vanadium nickel arsenide VNi14As (P4/mmm) / r2SCAN meta-GGA / mean Bader charge (V): 1.12 e / mean Bader charge (Ni): -0.07 e / mean Bader charge (As): -0.16 e
La-Eu-Pt-Pb compound La2EuPt3Pb3 (Amm2) / r2SCAN meta-GGA / mean Bader basin volume (La): 21.8 Å³ / mean Bader basin volume (Eu): 19.9 Å³ / mean Bader basin volume (Pt): 27.1 Å³ / mean Bader basin volume (Pb): 25.9 Å³
cesium lithium chromium chloride Cs3LiCr2Cl9 (C2/m) / r2SCAN+U+rVV10 / hole mass (at 3° from [10−1]): 1.9 m_e / hole mass (at 22° from [101]): 4.8 m_e / hole mass (along b): 6.0 m_e
GaGe2Si2As (P212121), (111) surface / r2SCAN meta-GGA (remark: may be polar) / surface energy: 1.06 J/m2